r2SCAN meta-GGA predicts that β-ditin pyrophosphate (Sn2P2O7) has a molar heat capacity at constant volume at 50 K of 52 J/(mol K), a molar heat capacity at constant volume at 100 K of 96 J/(mol K), a molar heat capacity at constant volume at 200 K of 152 J/(mol K), a molar heat capacity at constant volume at 298 K of 187 J/(mol K), a molar heat capacity at constant volume at 600 K of 240 J/(mol K) and a molar heat capacity at constant volume at 1000 K of 260 J/(mol K). DFT-LDA predicts that YScS2 [No. 123] has a mean coefficient of linear thermal expansion at T = 300 K of 11.57 ppm/K, a macroscopic Grüneisen parameter at 300 K of 1.898, a constant-pressure heat capacity (Cp) at 300 K of 93.24 J/(mol K) and a S_298.15 of 112.36 J/(mol K). r2SCAN meta-GGA predicts that Y3RuSi3 [No. 62] has a hull distance of 37 meV per atom, an atomisation energy per atom of 5.54 eV per atom, a DOS at EF of 0.41 per eV per atom, an unrenormalised electronic heat capacity coefficient of 6.79 mJ/(mol K²) and a density of 5.37 g cm⁻³. r2SCAN meta-GGA predicts that LiAc2Pt4Si3 [No. 115] has a hull distance of 0.0 meV per atom, an atomisation energy per atom of 5.62 eV per atom, a DOS at EF of 0.50 per eV per atom, an unrenormalised electronic heat capacity coefficient of 11.8 mJ/(mol K²), a density of 11.5 g cm⁻³ and a formation energy per atom including spin-orbit coupling of -1.071 eV per atom. PBEsol+DMFT predicts that Ti5S4 [No. 87] has an electronic specific heat coefficient Cel/T of 20.799 mJ/(mol K²). r2SCAN meta-GGA gives PdSn2 (Sn → Sb substitution at 8 of 16 Sn sites) (remark: it fails the test of stability) a relative volume of formation of -8.46 %, an energy of formation ΔEf of -0.278 eV/atom and an energy relative to competing phases of 0.10 eV/atom. a learned potential, harmonic, at constant volume, on a structure that the potential relaxed and DFT didn't gives LaYGa2O6 [R3] a harmonic phonon heat capacity at 298 K calculated with a machine-learned potential of 195 J/(mol K). r2SCAN meta-GGA gives Hf5Si4 [No. 193] a hull distance of 91 meV per atom, an atomisation energy per atom of 6.37 eV per atom, a DOS at EF of 0.36 per eV per atom, an unrenormalised electronic heat capacity coefficient of 7.56 mJ/(mol K²), a density of 10.54 g cm⁻³ and a formation energy per atom including spin-orbit coupling of -0.760 eV per atom. PBEsol+DMFT predicts that VCo2Si [No. 225] has an electronic specific heat coefficient Cel/T of 37.800 mJ/(mol K²). r2SCAN meta-GGA gives NdCrGe3 [No. 194] a molar heat capacity at constant volume at 50 K of 40.0 J/(mol K), a molar heat capacity at constant volume at 100 K of 83.5 J/(mol K), a molar heat capacity at constant volume at 200 K of 111.0 J/(mol K), a molar heat capacity at constant volume at 298 K of 118.5 J/(mol K), a molar heat capacity at constant volume at 600 K of 123.0 J/(mol K) and a molar heat capacity at constant volume at 1000 K of 124.0 J/(mol K). PBEsol+DMFT gives BaRh2Sn2 [No. 139] an electronic specific heat coefficient Cel/T of 4.750 mJ/(mol K²). PBEsol+DMFT gives Co2TiSi2 [No. 139] an electronic specific heat coefficient Cel/T of 7.750 mJ/(mol K²).